La5AgGa4 intermetallic in P4/mmm, No. 123; r²SCAN; CIE L* 83; CIELAB red-green coordinate a* -2; b* coordinate in CIELAB colour space 1; chroma C* 2
HfTi2Ni4As4 (hafnium titanium nickel arsenide) in Pm, No. 6; r²SCAN; Hf 5d PDOS at E_F (states/eV/Hf atom) 0.22; Ti 3d PDOS at E_F (states/eV/Ti atom) 0.46; Ni 3d PDOS at E_F (states/eV/Ni atom) 0.19; As 4s PDOS at E_F (states/eV/As atom) 0.006; As 4p PDOS at E_F (states/eV/As atom) 0.067
Sr2ZnPBi in P21/m, (010) surface, 8.9 Å film; SevenNet-0+D3(BJ) (machine-learned potential); surface formation energy 0.82 J/m2
Ca2MgZn9 intermetallic in R-3m, No. 166; r²SCAN; interband contribution to ε_2 at 0.5 eV 108; interband contribution to ε_2 at 0.75 eV 81; interband contribution to ε_2 at 1 eV 60; interband contribution to ε_2 at 1.25 eV 30; interband contribution to ε_2 at 1.5 eV 19; interband contribution to ε_2 at 2 eV 18
double perovskite Ca2ScNbO6; r²SCAN; energy above the hull (EAH) 0.0 meV per atom; cohesive energy E_c 6.59 eV/atom; mass density 4.28 g/cc
Y3Zn2Ga4 intermetallic in C2/m, No. 12; r²SCAN; stiffness coefficient c46 -1.8 GPa
As2Se3 in P-1, No. 2, tin replacing arsenic (SnAs), site 2i at 0.06 0.13 0.16; r²SCAN+rVV10 with HSE06 band edges; PL FWHM (300 K, electron capture, initial charge 0) 0.22 eV
Pt3AuBi8 intermetallic in R-3, No. 148; r²SCAN+rVV10; DOS at the Fermi level (SOC included) 0.37 per eV per atom